crystal  symmetry  method  EFG V_zz (Pd) [×10²¹ V/m²]  Pd-site field-gradient asymmetry parameter  magnitude of e²qQ/h at the Pd site [MHz]  max. NQR freq. (Pd) [MHz]
Ca3Pd2Zn2  Pbcm  r²SCAN  8.66  0.98  138  36.7